First-principles data

r2SCAN run on Ga₃Pt₇ (space group C2/m, #12) finished: bare conduction-electron plasma energy E_p = 3.15 eV, lowest principal unscreened plasma frequency = 2.61 eV, energy of the lowest-lying plasmon = 20.91 eV, α_s (opaque sample) = 40 %, VLT (10 nm film) = 18 %, hyperbolic bandwidth = 0.00 eV
r2SCAN run on Ca2PtZn (space group Amm2) finished: bare conduction-electron plasma energy E_p = 4.30 eV, lowest principal unscreened plasma frequency = 3.46 eV, energy of the lowest-lying plasmon = 7.05 eV, localised surface plasmon Q factor (−ε_1/ε_2) for 633 nm light = 0.26, α_s (opaque sample) = 41 %, VLT (10 nm film) = 38 %
r2SCAN run on ordered Ba₀.₅Ca₀.₅Si₂ (space group Pbam, #55) finished: bare conduction-electron plasma energy E_p = 2.68 eV, lowest principal unscreened plasma frequency = 1.88 eV, energy of the lowest-lying plasmon = 12.53 eV, localised surface plasmon Q factor (−ε_1/ε_2) for 633 nm light = 0.34, α_s (opaque sample) = 43 %, VLT (10 nm film) = 40 %
r2SCAN run on Zr3GaC2 (space group P63/mmc) finished: bare conduction-electron plasma energy E_p = 3.70 eV, lowest principal unscreened plasma frequency = 1.87 eV, α_s (opaque sample) = 49 %, VLT (10 nm film) = 26 %, average imaginary part of the interband relative permittivity (800–2500 nm) = 23
r2SCAN run on ordered Mg₀.₅Zn₀.₅Ni (space group Fm-3m, #225) finished: bare conduction-electron plasma energy E_p = 6.19 eV, energy of the lowest-lying plasmon = 14.97 eV, localised surface plasmon Q factor (−ε_1/ε_2) for 633 nm light = 0.62, α_s (opaque sample) = 36 %, VLT (10 nm film) = 37 %, average imaginary part of the interband relative permittivity (800–2500 nm) = 22
r2SCAN run on LaRhPdAu (space group Pmmm) finished: bare conduction-electron plasma energy E_p = 4.40 eV, lowest principal unscreened plasma frequency = 4.22 eV, energy of the lowest-lying plasmon = 12.25 eV, α_s (opaque sample) = 51 %, VLT (10 nm film) = 20 %, hyperbolic bandwidth = 0.00 eV
r2SCAN run on SnAlZn₂Au₄ (space group R-3m, #166) finished: bare conduction-electron plasma energy E_p = 8.19 eV, lowest principal unscreened plasma frequency = 7.93 eV, energy of the lowest-lying plasmon = 11.19 eV, localised surface plasmon Q factor (−ε_1/ε_2) for 633 nm light = 1.6, α_s (opaque sample) = 16 %, VLT (10 nm film) = 23 %
r2SCAN run on Hf₆P₂N (space group C2/m, #12) finished: bare conduction-electron plasma energy E_p = 3.28 eV, lowest principal unscreened plasma frequency = 2.26 eV, energy of the lowest-lying plasmon = 19.75 eV, α_s (opaque sample) = 46 %, VLT (10 nm film) = 23 %, hyperbolic bandwidth = 0.00 eV
r2SCAN run on CaGaGe (space group Pnma) finished: bare conduction-electron plasma energy E_p = 3.66 eV, lowest principal unscreened plasma frequency = 2.41 eV, energy of the lowest-lying plasmon = 13.80 eV, α_s (opaque sample) = 46 %, VLT (10 nm film) = 22 %, hyperbolic bandwidth = 0.00 eV
r2SCAN run on half-Heusler PdMnSb finished: bare conduction-electron plasma energy E_p = 5.58 eV, energy of the lowest-lying plasmon = 14.40 eV, α_s (opaque sample) = 48 %, VLT (10 nm film) = 47 %, average imaginary part of the interband relative permittivity (800–2500 nm) = 10
r2SCAN run on Pt₂Mo (space group Cmcm, #63) finished: bare conduction-electron plasma energy E_p = 5.41 eV, lowest principal unscreened plasma frequency = 4.02 eV, α_s (opaque sample) = 36 %, VLT (10 nm film) = 12 %, hyperbolic bandwidth = 0.00 eV, average imaginary part of the interband relative permittivity (800–2500 nm) = 42
r2SCAN run on ZrMo2B4 (space group Immm) finished: bare conduction-electron plasma energy E_p = 5.54 eV, lowest principal unscreened plasma frequency = 5.26 eV, energy of the lowest-lying plasmon = 23.11 eV, localised surface plasmon Q factor (−ε_1/ε_2) for 633 nm light = 0.19, α_s (opaque sample) = 38 %, VLT (10 nm film) = 23 %